First-principles data

When Hf6Co15Ni8 (Fm-3m) is calculated with GGA-PBE (remark: another spin order may be lower), the net moment per formula unit is 18.6 μB.
When Mn6Mo2W (Fmmm) is calculated with GGA-PBEsol (remark: another spin order may be lower), the net moment is 7.04 μB/formula unit.
When YScHfSe5 (P2/c) is calculated with r2SCAN+rVV10, the net moment per formula unit is 0.00 μB.
When CuGeON (Pmc2_1) is calculated with r²SCAN, the total spin moment per formula unit is 0.00 μB.
When IrMo3Te5 (C2/m) is calculated with r2SCAN+rVV10 (remark: the magnetic order is undecided), the magnetic moment is 0.27 μB per formula unit.
When ScMgSi (Pnma) is calculated with r²SCAN, the total magnetic moment is 0.31 μB per formula unit.
When L21 MnCo2Al is calculated with r²SCAN, the net moment is 4.49 μB/formula unit.
We ran r²SCAN on CaZr2WO8 (I-42m) and found that its net magnetisation is 0.00 μB per formula unit.